1. TlCdSbCl6 in P312: r²SCAN+rVV10 distance to the next valence band 1.25 eV
2. tetragonal Cs2BiGaBr6 in I4/m, No. 87: r²SCAN+rVV10 distance to the next valence band 2.49 eV
3. K2ZrI2Cl4 in I4/mmm: r²SCAN+rVV10 distance to the next valence band 0.00 eV
4. monoclinic RbTlGeOS2 in C2/m, No. 12: r²SCAN+rVV10 distance to the next valence band 0.01 eV